DFT results

r2SCAN gives HfZr$_4$SnSb$_3$ [#12] a total spin moment per formula unit of 0.00 μB. HSE06 gives Nb$_2$Mo$_3$O$_{14}$ [#5] a total magnetic moment per formula unit of 0.00 μB. r²SCAN+rVV10 predicts that Ag$_2$TeI$_4$ [#87] has a magnetic moment of 0.00 μB/formula unit. r²SCAN+U gives Ba$_2$CoTeO$_6$ [#225] a net magnetic moment of 0.00 μB per formula unit. r2SCAN predicts that Co$_3$Cu$_4$ [#139] (remark: the magnetic order is undecided) has a net magnetic moment per f.u. of 0.00 μ_B. r2SCAN predicts that Ba$_2$Pd$_4$Ag$_3$In$_3$ [#65] has a magnetic moment per formula unit of 0.00 μB. r2SCAN predicts that LaNi$_5$In [#194] (remark: the magnetic order is undecided) has a magnetic moment of 1.42 μB per formula unit. HSE06+D3 predicts that Hg2BrF3 [Cm] has a net moment of 0.00 μB/formula unit.